Calculated properties

| Crystal | Symmetry | Theory | Result | experiment |
|---|---|---|---|---|
| orthorhombic Mg2 O4 Si1 | Fddd | hybrid DFT (HSE06) | cell length a 5.845 Å; length of lattice vector b 9.298 Å; c-axis length 10.75 Å; crystal density 3.200 g/cc; average distance from each atom to its closest neighbor 1.733 Å; minimum interatomic distance 1.629 Å | Mg2 O4 Si1 (phase not stated): density = 3.21 g/cm³ (orthorhombic) |
| rock-salt ScN | Fm-3m | a fit to the RPA's screening (on r2SCAN's bands) | inverse range of the dielectric screening 1.47 Å⁻¹ | - |